Calculated properties

Task: estimate the r2SCAN result for cementite-type Fe$_3$B.
Answer: magnetic polarization (J = μ_0M) from r2SCAN 2.10 T

Task: estimate the r2SCAN result for Cr2Te3 (space group P-31c).
Answer: magnetic polarization (J = μ_0M) from r2SCAN 0.55 T, self-consistent anisotropy field B$_a$ at the r2SCAN level 4.6 T, upper bound on (BH)_max from self-consistent r2SCAN 60 kJ/m³ and hardness parameter κ from self-consistent r2SCAN calculations 2.06